Dy$_2$SiAt$_2$ (R$\bar{3}$m, No. 166) / r²SCAN+rVV10 / valence-band separation E$_{v1}$ − E$_{v2}$ 0.00 eV
Te$_2$SO$_4$F$_6$ (P2$_1$2$_1$2$_1$, No. 19) / r2SCAN / valence-band separation E$_{v1}$ − E$_{v2}$ 0.00 eV
Mg$_4$SiTe$_6$ (Cc, No. 9) / r²SCAN+rVV10 / valence-band separation E$_{v1}$ − E$_{v2}$ 0.00 eV
C$_8$H$_7$N$_9$O$_8$ (P$\bar{1}$, No. 2) / r²SCAN+rVV10 / valence-band separation E$_{v1}$ − E$_{v2}$ 0.00 eV
tetradymite (Bi2Te2S) (R-3m) / r²SCAN+rVV10 / valence-band separation E$_{v1}$ − E$_{v2}$ 0.71 eV
FrSb(PO4)2 (P-3) / r2SCAN / valence-band separation E$_{v1}$ − E$_{v2}$ 0.00 eV
Ca2B2O5 (P21/c) / r2SCAN / valence-band separation E$_{v1}$ − E$_{v2}$ 0.00 eV
SrRh$_2$O$_4$ (Pnma, No. 62) / r2SCAN / valence-band separation E$_{v1}$ − E$_{v2}$ 0.00 eV